Calculated properties

film of rhombohedral GaF3(0001) on rhombohedral RhF3(0001), coincidence cell 4 by r2SCAN+rVV10 -> W_sep 2.20 J/m^2, minimum distance across the interface d_min 1.86 angstrom, interface dipole potential 0.431 eV
film of trigonal Ag2BaS2(0001) on rhombohedral GeSb2Te4(0001) by r2SCAN+rVV10 -> W_sep 0.558 J/m^2, minimum distance across the interface d_min 2.83 angstrom, interface dipole potential 0.441 eV
R3m GeTe(11-20) on I-42d CuAlS2(110) by r2SCAN+rVV10 -> W_sep 0.43 J/m^2, minimum distance across the interface d_min 2.48 angstrom, interface dipole potential -0.63 eV
P63/mmc Li3As(0001) on I-42d CaGeN2(110) by r2SCAN+rVV10 -> W_sep 1.14 J/m^2, minimum distance across the interface d_min 1.84 angstrom, interface dipole potential -0.203 eV
film of tetragonal SnO2(100) on rhombohedral Y6WO12(01-12) by r2SCAN+rVV10 -> W_sep 1.26 J/m^2, minimum distance across the interface d_min 2.00 angstrom, interface dipole potential 0.771 eV
film of tetragonal HfO2(001) on triclinic Ca2V2O7(101) by r2SCAN+rVV10 -> W_sep 0.82 J/m^2, minimum distance across the interface d_min 1.86 angstrom, interface dipole potential 1.68 eV
film of hexagonal Nb2AlC(0001) on trigonal Mg4Ta2O9(0001) by r2SCAN+rVV10 (remark: this method failed a lab check: work of separation) -> W_sep 2.55 J/m^2
film of cubic BaSe(100) on trigonal CaZn2P2(0001) by r2SCAN+rVV10 -> W_sep 0.67 J/m^2, minimum distance across the interface d_min 2.53 angstrom, interface dipole potential -1.37 eV
Mg(0001) on rock salt-structured NbC(001) by r2SCAN+rVV10 -> W_sep 1.63 J/m^2, adhesion energy Wad (capped at twice the metal's surface energy) 1.33 J/m^2, Young–Dupré contact angle 0 °, equilibrium interface separation deq 2.28 angstrom
film of rock-salt HoS(100) on cubic AuZn(111) by r2SCAN+rVV10 -> W_sep 1.53 J/m^2, minimum distance across the interface d_min 2.65 angstrom, contact potential difference Φ(HoS) − Φ(AuZn) -2.02 eV
Fm-3m NbN(100) on I4/mmm K2HgO2(001) by r2SCAN+rVV10 (remark: this method failed a lab check: work of separation) -> W_sep 0.348 J/m^2
film of tetragonal HfO2(001) on cubic SnTe(100), coincidence cell 2 by r2SCAN+rVV10 -> W_sep 0.356 J/m^2, minimum distance across the interface d_min 2.76 angstrom, interface dipole potential 0.143 eV
film of cubic LiBr(100) on X1-La2SiO5(10-1) by r2SCAN+rVV10 -> W_sep 0.545 J/m^2, minimum distance across the interface d_min 1.85 angstrom, interface dipole potential 0.348 eV
film of WC-type ZrTe(10-10) on spinel ZnRh2O4(100) by r2SCAN+rVV10 (remark: this method failed a lab check: work of separation) -> W_sep 1.33 J/m^2
Ru(0001) on GeO2(110) (rutile type) by r2SCAN+rVV10 (remark: this method failed a lab check: a work of adhesion's change between two substrates) -> W_sep 1.69 J/m^2, adhesion energy Wad (capped at twice the metal's surface energy) 1.69 J/m^2, Young–Dupré contact angle 119 °
I4/mmm TaNi2(112) on Fm-3m CaTe(100) by r2SCAN+rVV10 (remark: this method failed a lab check: work of separation) -> W_sep 1.98 J/m^2